Simulation summary

| compound | space group | theory | enthalpy of formation [eV per atom] |
|---|---|---|---|
| Sn5Te4 | P4/nmm, tetragonal | r2SCAN+rVV10 | -0.23 |